Simulation summary

Task: estimate the DFT (r2SCAN) result for AgIn₂LiS₃Se [P1].
Answer: mean atomic volume 24.5 Å³/atom

Task: estimate the DFT (r2SCAN) result for Zr2GeN4 [Fd-3m].
Answer: mean atomic volume 12.4 Å³/atom

Q: What does r2SCAN+rVV10 give for C18H26F12HgN2P2S2 [P-1]?
A: The EFG Vzz (N) is 0.82 ×10²¹ V/m², the η of the EFG at N is 0.59, the magnitude of e²qQ/h at the N site is 0.407 MHz, the highest nuclear quadrupole resonance frequency of nitrogen is 0.366 MHz, the EFG Vzz (P) is 0.77 ×10²¹ V/m² and the η of the EFG at P is 0.08.

Task: estimate the r2SCAN+rVV10 result for CaLa₂MgO [P4/mmm].
Answer: Ca 3d contribution to N(EF) in states per eV per Ca atom 0.48, La 5d contribution to N(EF) in states per eV per La atom 1.31, La 4f contribution to N(EF) in states per eV per La atom 0.090 and O 2p contribution to N(EF) in states per eV per O atom 0.028

Task: estimate the DFT (r2SCAN) result for V3Rh3Pd2 [Immm].
Answer: V 3d contribution to N(EF) in states per eV per V atom 1.15, Rh 4d contribution to N(EF) in states per eV per Rh atom 0.49 and Pd 4d contribution to N(EF) in states per eV per Pd atom 0.37

Q: What does r2SCAN shifted to the HSE06 gap give for Fr2TiTe3O12 [R-3m]?
A: The refractive index for 589 nm light polarised normal to the c axis is 2.00 and the refractive index for 589 nm light polarised parallel to the c-axis is 2.10.

Task: estimate the DFT (r2SCAN) result for CaGe₂Ni [Cmcm].
Answer: thermal pressure coefficient along the a axis at 300 K 3.3 MPa/K, ∂Pb/∂T at constant strain at 300 K 3.2 MPa/K and temperature derivative of thermal pressure in the c direction at 300 K 3.6 MPa/K

Q: What does DFT (r2SCAN) give for Al₂Ba [P6/mmm]?
A: The Ba 5d contribution to N(EF) in states per eV per Ba atom is 0.54 and the Al 3p contribution to N(EF) in states per eV per Al atom is 0.60.

Task: estimate the hybrid DFT (HSE06) result for Ar migration by the interstitial mechanism in BAs (zinc-blende, charge 0) (remark: this method missed its lab check).
Answer: migration barrier in all three dimensions 1.79 eV

Task: estimate the r2SCAN+U result for O₅PW [P2₁2₁2₁].
Answer: Curie point 34 K, mean-field transition temperature TMF 146 K, asymptotic Curie temperature 146 K and total magnon bandwidth W_mag 151 meV

Task: estimate the DFT-PBEsol result for zinc-blende GaSb [F-43m] (+2% biaxial strain in the (001) plane).
Answer: mean atomic volume 29.1 Å³/atom

Task: estimate the DFT (r2SCAN) result for CrCs₂H₆Rb [Fm3̄m].
Answer: energy above the hull (EAH) 0.0 meV/atom, energy of cohesion 2.26 eV/atom and density 3.66 g/cm^3

Q: What does r2SCAN + spin-orbit coupling give for Cs₂F₃Rb [I4/mmm]?
A: The spin splitting of the valence band is 0.00 meV, the valence-band spin-splitting coefficient α is 0.00 eV Å, the magnitude of the conduction-band spin splitting is 0.00 meV and the conduction-band spin-splitting coefficient α is 0.00 eV Å.

Q: What does r2SCAN+rVV10 and r2SCAN give for Al₂As₂Sr [R3̄m]?
A: The effective longitudinal optical phonon frequency is 30 meV.

Task: estimate the optB88-vdW result for Pt₂S₃Se₃Zr [P3m1].
Answer: calculated VBM–CBM gap 0.34 eV

Q: What does hybrid DFT (HSE06) give for BaLa₂Se₄ [I4̄2d]?
A: The calculated VBM–CBM gap is 2.57 eV.

Q: What does DFT (r2SCAN) give for HfN₃Y₂ [P3̄m1] (remark: doubtful: two programs disagree under PBEsol)?
A: The heat of formation is -1.98 eV/atom.

Task: estimate the DFT (r2SCAN) result for Cu₈GaZn₂ [C2/m].
Answer: G 44.7 GPa, Young's modulus E 122 GPa, transverse contraction ratio 0.36, density 8.88 g/cm^3, bulk modulus (K) 147 GPa and universal anisotropy index A^U 4.0

Task: estimate the r2SCAN+rVV10 result for ScNi₂(110) deposited on lanthanum oxyorthosilicate (100).
Answer: shortest nearest-neighbor distance across the interface 1.96 Å and dipole potential step across the interface 2.37 eV

Task: estimate the DFT (r2SCAN) result for Al₃C₃Hf₂NaSb₂ [P6₃/mmc].
Answer: density 6.98 g/cm^3, E_hull (compound itself excluded from the hull) 228 meV/atom, energy of cohesion 5.16 eV/atom and density of states at the Fermi level 0.48 per eV per atom

Q: What does DFT (r2SCAN) give for ordered Mg₀.₂Zn₀.₈S [I4̄]?
A: The mean atomic volume is 20.2 Å³/atom.

Task: estimate the DFT-PBEsol result for Ba₂CaCl₆ [P6̄2m].
Answer: bulk modulus B 42 GPa

Task: estimate the DFT (r2SCAN) result for antimony(III) oxychloride [P2₁/c].
Answer: elastic modulus c44 19.3 GPa, elastic modulus c55 8.7 GPa, elastic modulus c66 12.1 GPa, elastic modulus c15 3.4 GPa, elastic modulus c25 -2.0 GPa and elastic modulus c35 -3.6 GPa

Task: estimate the r2SCAN shifted to the HSE06 gap result for Ba₂F₁₈Zn₇ [P1̄].
Answer: refractive index at 589 nm for light polarized at 33° to b 1.52, n at 589 nm along the indicatrix axis 56° from the crystallographic c axis 1.53 and n (λ = 589 nm, E at 32° to a) 1.53

Task: estimate the Stillinger-Weber (force field) result for ordered Hg₀.₈Zn₀.₂Se₀.₈Te₀.₂ [Imm2] (biaxially strained by +1% in the (001) plane).
Answer: strain energy Es 1.049 meV/atom and mean in-plane normal stress in the tension-positive convention 0.598 GPa

Task: estimate the HISS result for SrCa5O6 [C2/m] (-1% biaxial strain in the (001) plane).
Answer: calculated lowest direct band-gap energy E_dir 6.328 eV

Q: What does DFT (r2SCAN) give for Au₅GeMg₂ [Cmmm]?
A: The mean ε2 over 800–2500 nm (interband only, no Drude term) is 59.

Task: estimate the r2SCAN with HSE06 band edges result for O on P's site in MgCuP [Pnma] (in the growth that favours it most).
Answer: ΔEf(q = +1) with the Fermi energy at the VBM 2.80 eV, ΔEf(q = 0) with the Fermi energy at the VBM 3.17 eV and ΔEf(q = -1) with the Fermi energy at the VBM 3.62 eV

Task: estimate the r2SCAN+rVV10 result for Ag₃AsSe₄ [Pmn2₁].
Answer: mh* along a 0.51 m_e, hole effective mass along [001] 1.9 m_e and b-axis hole effective mass 4.3 m_e

Q: What does HSE12s give for a B atom occupying a N lattice site (BN) in Co₃CuN [Pm3̄m] (substituted fraction x = 1/8)?
A: The net μ_spin per cell is 47.44 μ_B and the largest on-site spin moment is 2.127 μ_B.

Task: estimate the DFT (r2SCAN) result for the c-BN(110)–Cr₃Ge interface.
Answer: energy per unit interface area 3.94 J m⁻²

Task: estimate the DFT (r2SCAN) result for As₃BaZn₃ [Pm3̄n].
Answer: elastic modulus c11 64.7 GPa, elastic modulus c12 56.1 GPa and elastic modulus c44 12.7 GPa